Simulation summary

With LDA (VWN), we obtain for GdRu$_2$ (Fd-3m) (remark: not the ground state) a total magnetic moment of 0.00 μB per formula unit. Calculations on iron monosilicide (F-43m) with GGA-PBEsol (remark: another spin order may be lower) yield a net moment per formula unit of 1.00 μB. Calculations on (HBr)(HI)$_3$ (R3) with r²SCAN+rVV10 yield a magnetic moment of 0.00 μB/formula unit. Calculations on MgAu8 (C2/m) with r2SCAN meta-GGA yield a magnetic moment per formula unit of 0.00 μB. Calculations on KIr$_2$P$_2$F (I4/mmm) with r2SCAN meta-GGA yield a net moment of 0.00 μB/formula unit. Calculations on Sr2AuO2I (R-3m) with r²SCAN+rVV10 yield a total magnetic moment of 0.00 μB/formula unit. With HSE12s, we obtain for PdNi5 (P-62m) (remark: another spin order may be lower) a net moment per formula unit of 4.77 μB. Calculations on Hf$_2$Te (P6$_3$/mmc) with r2SCAN meta-GGA yield a total spin moment per formula unit of 0.00 μB. Calculations on SrRu2Ge2 (P4/nmm) with r2SCAN meta-GGA yield a total magnetic moment per formula unit of 0.00 Bohr magnetons. With r2SCAN meta-GGA, we obtain for YPaC$_3$ (P4/mmm) a magnetic moment per formula unit of 0.00 μB. Calculations on CdAlBiTe (R3m) with r²SCAN+rVV10 yield a magnetic moment of 0.00 μB per formula unit. Calculations on MgCO3·5H2O (P-1) with r²SCAN+rVV10 yield a total spin moment per formula unit of 0.00 μB. Calculations on Ni$_4$CrGeO$_8$ (F-43m) with r2SCAN meta-GGA (remark: another spin order may be lower) yield a magnetic moment of 6.01 μB per formula unit. Calculations on Hf$_2$In$_2$N (P-3m1) with r²SCAN+rVV10 yield a magnetic moment of 0.00 μB per formula unit. Calculations on MgMo2O2(PO4)2 (P-1) with r²SCAN+U yield a total magnetic moment of 0.00 μB per formula unit. Calculations on HfZrPt (Fmmm) with r2SCAN meta-GGA yield a magnetic moment per formula unit of 0.13 μB. With r²SCAN+rVV10, we obtain for AlSbSiO$_6$ (P312) a net magnetic moment of 0.00 μB per formula unit. Calculations on Mn2Au5O6 (P-31m) with r2SCAN meta-GGA yield a net magnetic moment of 0.00 μB per formula unit. With r²SCAN+U, we obtain for RbCoVO4 (P63) a total spin moment per formula unit of 0.00 μB. Calculations on cubic Laves phase ThIr$_2$ with r2SCAN meta-GGA yield a magnetic moment of 0.00 μB/formula unit. Calculations on Fe$_6$CoGe (R-3m) with r2SCAN meta-GGA yield a magnetic moment per formula unit of 17.18 μB. With r²SCAN+rVV10, we obtain for Zn2Ti3Se2S6 (P4332) a magnetic moment of 0.00 μB per formula unit. With r2SCAN meta-GGA, we obtain for Ba$_3$SrO$_4$ (I4/mmm) a total magnetic moment per formula unit of 0.00 Bohr magnetons. With GGA-PBEsol, we obtain for MnFeCo$_6$ (P4/mmm) (remark: doubtful) a total spin moment per formula unit of 11.80 μB. Calculations on Na$_3$Y$_3$PuSe$_8$ (R-3m) with r²SCAN+rVV10 yield a magnetic moment of 0.00 μB per formula unit. With r2SCAN meta-GGA, we obtain for TaCd$_6$Al$_2$ (I4/mmm) a magnetic moment per formula unit of 0.00 μB. Calculations on Tl2AgGaF6 (Fm-3m, cubic) with r²SCAN+rVV10 yield a net moment of 0.00 μB/formula unit. With HSE06 hybrid DFT, we obtain for CuF (F-43m) a magnetic moment per formula unit of 0.00 μB. Calculations on TaRuFeZn (F-43m) with LAK (remark: other calculations of this phase find no net moment) yield a net magnetic moment of 1.67 μB/formula unit. Calculations on Nb2MnVPt4 (Cmmm, orthorhombic) with AM05 (remark: another spin order may be lower) yield a magnetic moment per formula unit of 2.31 μB. Calculations on ZnThN$_2$ (Pnma) with HSE06 hybrid DFT yield a total magnetic moment of 0.00 μB/formula unit. Calculations on EuCd (Pm-3m) with r2SCAN meta-GGA yield a magnetic moment per formula unit of 0.00 μB.